Calculated properties

[a search for hops corrected in HSE06 (with a learned potential, which alone relaxed some or all structures)] alumotantite (aluminum tantalate) (remark: here with no correction for the supercell's size): O vacancy migration barrier for 3D diffusion (HSE06) = 1.97 eV